First-principles data

We ran DFT-r2SCAN on CaMoN2 (P6_3/mmc) and found that its ab-plane hole mass is 0.19 m_e and its effective mass of holes in the c direction is 1.0 m_e.
We ran r2SCAN+rVV10 on C14H14ClNO4 (P-1) and found that its EFG Vzz (N) is -9.38 ×10²¹ V/m², its (Vxx − Vyy)/Vzz at the N site is 0.06, its magnitude of CQ(N) is 4.64 MHz, its frequency of the uppermost N NQR line is 3.55 MHz, its EFG Vzz (Cl) is 34.8 ×10²¹ V/m² and its (Vxx − Vyy)/Vzz at the Cl site is 0.23.
When mobile holes (h⁺) in BaN3W (C2/m) is calculated with r2SCAN + SOC (remark: The undoped crystal's own electrons and holes change the coefficient by 10 μV/K or more up to 10¹⁸ per cm³ at 900 K, and the second set's often at heavier doping and lower temperature too. Those values hang on the gap, and on giving electrons and holes the same relaxation time. r2SCAN usually makes a gap too narrow. HSE06 gives these bands a gap of 2.02 eV), the thermopower at 300 K for a doping level of 1e+18 cm⁻³ is 681 μV K⁻¹, the thermopower at 300 K for a doping level of 1e+19 cm⁻³ is 484 μV K⁻¹, the thermopower at 300 K for a doping level of 1e+20 cm⁻³ is 293 μV K⁻¹ and the thermopower at 300 K for a doping level of 1e+21 cm⁻³ is 135 μV K⁻¹.
When Mg3O5Zn2 (I4/mmm) is calculated with DFT-PBEsol (remark: without LO-TO splitting), the highest Γ-point phonon frequency is 608 cm-1.
When MoNbW6 (P4/mmm) is calculated with DFT-r2SCAN, the intraband plasma frequency Ωp is 6.4 eV, the ⟨v_F²⟩^(1/2) is 0.85 ×10⁶ m/s, the D(EF) including both spins is 0.35 per eV per atom, the Eliashberg coupling constant λ is 0.21, the electron-phonon coupling parameter for transport is 0.23 and the phonon energy at which the cumulative transport electron-phonon coupling reaches half its total is 21 meV.
When chalcopyrite BCuS2 (at a temperature of 600 K) is calculated with DFT-r2SCAN, the upper cut-off frequency enclosing 50% of the integrated spectral thermal conductivity κ(ω) is 56 cm-1 and the upper cut-off frequency enclosing 90% of the integrated spectral thermal conductivity κ(ω) is 209 cm-1.
We ran DFT-HSE06 on a vacancy of O next to a vacancy of Sn in rutile SnO2 (P42/mnm) (remark: v_O–v_Sn(+2) can rearrange into a lower defect; the host may rearrange around v_O–v_Sn(+2); a lower state of v_O–v_Sn(+2) may be missing; the host may rearrange around v_O–v_Sn(+1); v_O–v_Sn can rearrange into a lower defect) and found that its ε(+2/+1) − Ev is 1.05 eV and its Ec − ε(+2/+1) is 1.79 eV.
When Br6Na2Pu (Pnnm) is calculated with r2SCAN+rVV10, the Js is 0.16 T.
We ran DFT-r2SCAN on CaIn4Ni (Cmcm) and found that its magnitude of CQ(Ni) is 4.69 MHz and its frequency of the uppermost Ni NQR line is 2.40 MHz.
When IrRh2Ta3 (P4/mmm) is calculated with DFT-r2SCAN, the Im ε_inter at ħω = 0.5 eV is 38, the Im ε_inter at ħω = 0.75 eV is 22, the Im ε_inter at ħω = 1 eV is 15, the Im ε_inter at ħω = 1.25 eV is 13, the Im ε_inter at ħω = 1.5 eV is 12 and the Im ε_inter at ħω = 2 eV is 22.
When Co2Ir (Cmcm) is calculated with DFT-r2SCAN, the unscreened plasma energy of the conduction electrons is 5.41 eV, the unscreened plasma energy (minimum over polarisation directions) is 4.02 eV, the plasmonic FOM (−Re ε/Im ε) at 633 nm is 0.17, the αs (opaque sample) is 32 %, the luminous transmittance T_lum for a 10 nm thin film is 10 % and the spectral width of the hyperbolic regime is 0.00 eV.
When AlF3(01−12) (rhombohedral trifluoride structure) covered by Ni(001) is calculated with r2SCAN+rVV10, the separation between the metal and substrate slabs is 1.77 Å.
When Ba2CuGaZn6 (R-3m) is calculated with DFT-r2SCAN, the spectral width of the hyperbolic regime is 0.00 eV and the interband ε2 averaged over 800–2500 nm is 46.
When Hf3In (P63/mmc) is calculated with DFT-PBEsol, the density of states N(E) averaged over approximately EF ± 0.2 eV is 0.844 states/eV per atom.
We ran DFT-r2SCAN on Mg4Pt3Rh (P4/mmm) and found that its reflectance at a wavelength of 450 nm is 60 %, its reflectance at a wavelength of 550 nm is 65 %, its reflectance at a wavelength of 633 nm is 72 % and its reflectance at a wavelength of 650 nm is 71 %.
When F7O5V4 (P1) is calculated with r2SCAN+U, the G-modulus is 45.6 GPa, the Young's modulus E is 92.9 GPa, the Poisson's ratio is 0.02, the density ρ is 3.50 g cm⁻³, the incompressibility K is 26.1 GPa and the A^U is 1.9.